Calculations on tetragonal SnCdTl2Se4 in I-42m with r2SCAN+rVV10 yield a lowest optic-mode frequency ω_opt,min of 25 1/cm, an ω_max(Γ) with LO–TO splitting of 249 1/cm and a vibrational frequency of thallium moving in phase with its own copies of 44 1/cm.
With r2SCAN+rVV10, we obtain for triclinic K3TcO2C4N4 in P-1 (remark: without LO-TO splitting) a highest Γ-point phonon frequency of 2193 1/cm.